With r2SCAN+rVV10, we obtain for BiGaTe [Cm, monoclinic] an electron mass (at 10° from [101]) of 0.23 m_e, an electron mass (along b) of 0.42 m_e and an electron mass (at 21° from c) of 0.49 m_e.

Calculations on a N substitutional on O paired with a N substitutional on O in HfO₂ [Pca2₁, orthorhombic] with HSE06 (remark: another spin is within 0.1 eV) yield a net spin moment (charge +2) of 0 μB.

Calculations on F in an interstitial position paired with a N substitutional on O in alpha-quartz O₂Si with HSE06 (remark: N_O–F_i can rearrange into a lower defect; shallow levels aren't counted) yield a highest stable charge of 1 e and a lowest stable charge of -2 e.

Calculations on CGd₃I₃ [P2₁/m, monoclinic] with r2SCAN+rVV10 yield a distance to the next valence band of its spin of 0.28 eV.

Calculations on Ru6Ga5Al [Cmmm] with r2SCAN yield a reflectance (450 nm) of 44 %, a reflectance (550 nm) of 28 %, a reflectance (633 nm) of 32 % and a reflectance (650 nm) of 42 %.

Calculations on Cu₃S₂Tl [P3̄m1, trigonal] (constrained to the KCu₃S₂ lattice) with DSH yield a theoretical smallest direct gap of 2.443 eV.

With PBEsol+DMFT at 600 K with a fixed double counting, paramagnetic, we obtain for Pd3Si [Pnma] a paramagnet's gap by DMFT of 0.0 eV, a mass enhancement by DMFT of 1.03, an electronic heat capacity coefficient γ by DMFT, per formula unit of 1.5 mJ/(mol K²), a largest instantaneous local moment along one axis by DMFT of 0.69 μB and a paramagnet's largest lasting local moment along one axis by DMFT of 0.01 μB.

With PBEsol, we obtain for AlGaNbTi [Pmmm, orthorhombic] (+2% (100) biaxial strain) a volume of 15.9 Å³ per atom.

Calculations on CoF₆MgSr [P3̄1c, trigonal] with r2SCAN+U yield a mean phonon frequency (Sr) of 137 cm-1, a mean phonon frequency (Mg) of 352 cm-1, a mean phonon frequency (Co) of 221 cm-1 and a mean phonon frequency (F) of 279 cm-1.

Calculations on orthorhombic CoNdO₃ with r2SCAN yield a shear modulus of 101 GPa and a Young's modulus of 260 GPa.

Calculations on ordered Ge₀.₂₅Si₀.₇₅ [P4̄m2, tetragonal] with r2SCAN yield an electron Frohlich coupling of 0.000, an electron polaron binding of 0.013 meV, an electron polaron mass of 0.31 m_e, a hole Frohlich coupling of 0.000, a hole polaron binding of 0.012 meV and a hole polaron mass of 0.26 m_e.

Calculations on AuIr₃ [I4/mmm, tetragonal] with LDA yield a density of states within about 0.2 eV of the Fermi level of 1.109 states/eV per atom.

With r2SCAN, we obtain for AtO₈RbS₂ [C2/m, monoclinic] a nearest neighbours (S–O) of 1.44 Å, a nearest neighbours (At–O) of 2.22 Å and a nearest neighbours (Rb–O) of 2.87 Å.

With r2SCAN, we obtain for ferroelectric NNaO₂ an elastic constant (C11) of 37.2 GPa, an elastic constant (C12) of 24.4 GPa, an elastic constant (C13) of 11.7 GPa, an elastic constant (C22) of 79.2 GPa, an elastic constant (C23) of 15.0 GPa and an elastic constant (C33) of 71.4 GPa.

With a fit to the RPA's screening (on r2SCAN's bands), we obtain for S₂Y [C2/m, monoclinic] an inverse range of the screening of 1.29 Å⁻¹.

With HSE06, we obtain for a cubic GaN(110)/cubic BP(110) junction (remark: this method missed its lab check) a conduction offset (film less substrate) of -0.99 eV.

Calculations on Au₃Ca₂Ga₂ [C2/m, monoclinic] with r2SCAN yield an interband ε2 (3 eV) of 7.3 and an interband ε2 (5 eV) of 5.6.

With r2SCAN, we obtain for the (11-20) surface of Mg6IrBi2 [P-62m] a surface energy of 0.61 J/m².

Calculations on α-AgAlO₂ (+0.8% (101̄0) biaxial strain) with PET-OMAD-S (machine-learned potential) yield an energy relative to the unstrained cell of 1.801 meV/atom and a mean in-plane stress, positive in tension of 3.211 GPa.

Calculations on I-42d SiO2(110) on R-3m SrNiF6(10-10) with r2SCAN+rVV10 yield a shortest distance across of 1.64 Å.

With r2SCAN, we obtain for Mo2Cr3B2 [C2/m] a field gradient Vzz (Mo) of 2.81 ×10²¹ V/m², a field gradient's asymmetry (Mo) of 0.96, a quadrupole coupling size (Mo) of 1.49 MHz, a highest NQR line (Mo) of 0.398 MHz, a field gradient Vzz (B) of 0.21 ×10²¹ V/m² and a field gradient's asymmetry (B) of 0.22.

Calculations on Fe₂KO₈Rb₃ [P3̄m1, trigonal] with r2SCAN+U yield a nearest neighbours (Fe–O) of 1.62 Å, a nearest neighbours (K–O) of 2.59 Å and a nearest neighbours (Rb–O) of 2.74 Å.

With r2SCAN, we obtain for Al₂MgPd₂ [P3̄m1, trigonal] a field gradient Vzz (Mg) of 2.51 ×10²¹ V/m², a field gradient's asymmetry (Mg) of 0.00, a quadrupole coupling size (Mg) of 12.1 MHz, a highest NQR line (Mg) of 3.62 MHz, a field gradient Vzz (Pd) of -3.62 ×10²¹ V/m² and a field gradient's asymmetry (Pd) of 0.00.

Calculations on the (101̄0) surface of Co₂Sc [P6₃/mmc, hexagonal] (film 8.2 angstroms in thickness) with HSE03 (remark: doubtful: it includes the strain energy of another functional's geometry) yield a surface energy of 1.57 J/m².

Calculations on ordered In₀.₈Ga₀.₂P [I4̄, tetragonal] with PET-OMat-S (machine-learned potential) (remark: without LO-TO splitting) yield a highest zone-center phonon frequency of 338 cm⁻¹.

Calculations on In₂S₃TeZn [P1, triclinic] with r2SCAN with spin–orbit coupling yield a undoped conductivity over relaxation time (900 K) of 0.00040 ×10¹⁸ per Ω m s.

Calculations on Mn₃TiVZr [P6₃mc, hexagonal] (double counting: fixed, bands: pbesol, kelvin: 600) with PBEsol+DMFT at 600 K with a fixed double counting, paramagnetic yield a paramagnet's gap by DMFT of 0.0 eV, a mass enhancement by DMFT of 1.46, an electronic heat capacity coefficient γ by DMFT, per formula unit of 27.2 mJ/(mol K²), a paramagnet's largest lasting local moment along one axis by DMFT of 0.50 μB and a largest instantaneous local moment along one axis by DMFT of 2.08 μB.

Calculations on Au₂Ca₃Sr₂ [C2/m, monoclinic] with r2SCAN yield a shear modulus of 9.4 GPa, a Young's modulus of 25.0 GPa, a Poisson ratio of 0.33, a density of 4.71 g/cm³, a hydrostatic bulk modulus of 23.1 GPa and a universal anisotropy index of 1.4.

With MACE-MPA-0 (machine-learned potential), we obtain for NiSn [P6₃/mmc, hexagonal] (constrained to the AuSn lattice) (remark: without LO-TO splitting) a highest zone-center phonon frequency of 90 cm⁻¹.

With optB86b-vdW, we obtain for Al₄AuGa₂La [P4/mmm, tetragonal] a density of states within about 0.2 eV of the Fermi level of 0.244 states/eV per atom.

With r2SCAN, we obtain for Ru₂SiZn [Cmcm, orthorhombic] an interband ε2 (0.5 eV) of 107, an interband ε2 (0.75 eV) of 45, an interband ε2 (1 eV) of 18, an interband ε2 (1.25 eV) of 8.5, an interband ε2 (1.5 eV) of 5.3 and an interband ε2 (2 eV) of 6.8.

Calculations on NaO₄PrTi [P4/nmm, tetragonal] with PBEsol yield a volume of 12.7 Å³ per atom.